Crystal & Space group & Functional & Density of states at the Fermi energy [per eV per atom] \\
\hline
Sr₃Ca₄Mg & P4/mmm & r2SCAN & 1.13 \\
ScGa₂Sn & P4/mmm & r2SCAN & 0.47 \\
SrAu7In2Si2 & C2/m & r2SCAN & 0.36 \\
TiMnAu₄ & P4/mmm & r2SCAN & 0.43 \\